Computed values

## BiS4Y5 [C2/m, #12]
r2SCAN results
plasma frequency: 3.75 eV
rms Fermi velocity: 5.21 ×10⁵ m/s
resistivity times mean free path: 19.4 ×10⁻¹⁶ Ω m²
lowest plasma frequency: 2.92 eV
highest plasma frequency: 4.37 eV
resistivity times mean free path along best axis: 14.9 ×10⁻¹⁶ Ω m²